Calculated properties

* Hg₀.₂₅Cd₀.₇₅S₀.₁₂₅Se₀.₈₇₅/ZnTe heterojunction, strained to ZnTe (001): HSE06 + spin-orbit coupling electron barrier from Hg₀.₂₅Cd₀.₇₅S₀.₁₂₅Se₀.₈₇₅ into ZnTe 1.641 eV, hole barrier from Hg₀.₂₅Cd₀.₇₅S₀.₁₂₅Se₀.₈₇₅ into ZnTe -0.629 eV, calculated bandgap of Hg₀.₂₅Cd₀.₇₅S₀.₁₂₅Se₀.₈₇₅ 0.977 eV, calculated bandgap of ZnTe 1.989 eV
* Al₀.₅₆₂₅Ga₀.₄₃₇₅As₀.₁₈₇₅Sb₀.₈₁₂₅/GaSb heterojunction, strained to GaSb (001): HSE06 + spin-orbit coupling electron barrier from Al₀.₅₆₂₅Ga₀.₄₃₇₅As₀.₁₈₇₅Sb₀.₈₁₂₅ into GaSb -0.313 eV, hole barrier from Al₀.₅₆₂₅Ga₀.₄₃₇₅As₀.₁₈₇₅Sb₀.₈₁₂₅ into GaSb -0.319 eV, calculated bandgap of Al₀.₅₆₂₅Ga₀.₄₃₇₅As₀.₁₈₇₅Sb₀.₈₁₂₅ 1.221 eV, calculated bandgap of GaSb 0.589 eV